{"formula": "GaAlN2", "sg": "I-42d", "xc": "DFT (r2SCAN)", "effective mass of electrons in the (001) plane [m_e]": 0.27, "me* along c [m_e]": 0.27}
{"formula": "Na2CeNiF8", "sg": "P-1", "xc": "r²SCAN+U", "effective electron mass in the a direction [m_e]": 4.3}
{"formula": "(Cl3)(AsF6)", "sg": "P21/c", "xc": "r²SCAN+rVV10", "electron effective mass at 3° from the c axis [m_e]": 20, "me* (3° from a*) [m_e]": 27}
{"formula": "C14H9Cl3N2OS", "sg": "P-1", "xc": "r²SCAN+rVV10", "effective electron mass at 12° to the a direction [m_e]": 7.0, "conduction-band effective mass 16° off the ac-plane normal [m_e]": 36}
{"formula": "CeZnPN", "sg": "R-3m", "xc": "DFT (r2SCAN)", "effective mass of electrons in the (001) plane [m_e]": 7.8, "me* along c [m_e]": 2.3}
{"formula": "RbBa2IrO4", "sg": "I4/mmm", "xc": "DFT (r2SCAN)", "effective mass of electrons in the (001) plane [m_e]": 4.5, "me* along c [m_e]": 21}
{"formula": "CsRbGd2Te4", "sg": "P-6m2", "xc": "r²SCAN+rVV10", "effective mass of electrons in the (001) plane [m_e]": 0.55, "me* along c [m_e]": 0.75}
{"formula": "C12H11NO2", "sg": "P-1", "xc": "r²SCAN+rVV10", "electron effective mass at 5° from [1−10] [m_e]": 3.4, "electron effective mass at 3° from [110] [m_e]": 10}
{"formula": "Al(SeH)Se", "sg": "Pm", "xc": "r²SCAN+rVV10", "me* at 4° from the ab-plane normal [m_e]": 0.50, "effective electron mass at 4° to the a direction [m_e]": 1.7, "b-axis electron effective mass [m_e]": 1.9}
{"formula": "Ta3TeBr7", "sg": "Cm", "xc": "r²SCAN+rVV10", "me* at 8° from the ab-plane normal [m_e]": 2.2, "b-axis electron effective mass [m_e]": 2.9, "effective electron mass at 8° to the a direction [m_e]": 4.3}
{"formula": "K2Nb3Br9", "sg": "C2/m", "xc": "r²SCAN+rVV10", "me* (8° from a*) [m_e]": 4.6, "electron effective mass at 8° from the c axis [m_e]": 6.3, "b-axis electron effective mass [m_e]": 8.7}
{"formula": "Mg14FeVO16", "sg": "P4/mmm", "xc": "r²SCAN+U", "me* along c [m_e]": 37}
{"formula": "Bi2ScInO6", "sg": "R3", "xc": "DFT (r2SCAN)", "effective mass of electrons in the (001) plane [m_e]": 0.82, "me* along c [m_e]": 0.59}
{"formula": "C10H7FN2O2", "sg": "P21", "xc": "r²SCAN+rVV10", "effective electron mass in the a direction [m_e]": 3.2, "b-axis electron effective mass [m_e]": 5.2}
{"formula": "Sn5(PO4)6", "sg": "R-3", "xc": "DFT (r2SCAN)", "effective mass of electrons in the (001) plane [m_e]": 1.8, "me* along c [m_e]": 1.0}
{"formula": "C6H6N4O3Pb", "sg": "P21/c", "xc": "r²SCAN+rVV10", "b-axis electron effective mass [m_e]": 3.8, "electron effective mass at 5° from the c axis [m_e]": 7.0, "me* (5° from a*) [m_e]": 33}
{"formula": "Li2CrTi2S6", "sg": "C2/m", "xc": "DFT (r2SCAN)", "effective electron mass at 2° to the a direction [m_e]": 0.74, "b-axis electron effective mass [m_e]": 2.6, "me* at 2° from the ab-plane normal [m_e]": 5.2}
{"formula": "Sr3(BO3)As", "sg": "P63/mmc", "xc": "DFT (r2SCAN)", "effective mass of electrons in the (001) plane [m_e]": 0.26, "me* along c [m_e]": 0.38}
{"formula": "Th2Ta2O9", "sg": "C2221", "xc": "DFT (r2SCAN)", "me* along c [m_e]": 1.3, "effective electron mass in the a direction [m_e]": 3.0, "b-axis electron effective mass [m_e]": 9.3}
{"formula": "LaInOSe2", "sg": "Aem2", "xc": "DFT (r2SCAN)", "me* along c [m_e]": 0.76, "b-axis electron effective mass [m_e]": 0.77, "effective electron mass in the a direction [m_e]": 8.8}
{"formula": "PbTiO3", "sg": "R-3", "xc": "DFT (r2SCAN)", "effective mass of electrons in the (001) plane [m_e]": 1.2, "me* along c [m_e]": 0.83}
{"formula": "Zn2MnSbO6", "sg": "P1", "xc": "r²SCAN+U", "electron effective mass at 3° from the c axis [m_e]": 1.8, "effective electron mass at 11° to the a direction [m_e]": 6.0, "conduction-band effective mass 12° off the ac-plane normal [m_e]": 11}
{"formula": "BaDy2CuO5", "sg": "Pnma", "xc": "DFT (r2SCAN)", "b-axis electron effective mass [m_e]": 7.5, "effective electron mass in the a direction [m_e]": 14}
{"formula": "BaGdCuTe2Se", "sg": "Cmcm", "xc": "r²SCAN+rVV10", "effective electron mass in the a direction [m_e]": 0.28, "b-axis electron effective mass [m_e]": 0.67, "me* along c [m_e]": 1.0}